Pd2S3 in Pmmn was studied in optB86b-vdW, where its exfoliation energy equals 22.0 meV/Å².